Calculated properties

1. Ti3SiC2 (P63/mmc): r2SCAN mean Ti on-site force constant 280 N/m, mean Si on-site force constant 102 N/m, mean C on-site force constant 266 N/m